Calculations on amorphous Hf0.64Al0.36O1.3N0.35 with r2SCAN+rVV10 (remark: a learned potential made the glass) yield a 300 K min. thermal conductivity (Cahill-Pohl) of 1.0 W/(m K), a high-temperature limit of the Cahill-Pohl minimum thermal conductivity of 1.2 W/(m K), a longitudinal acoustic velocity of 5.32 km/s and a S-wave velocity of 2.76 km/s.

Calculations on Na2Cr2US6 [C2/m] with DFT (r2SCAN) yield an E_f of -1.40 eV/atom.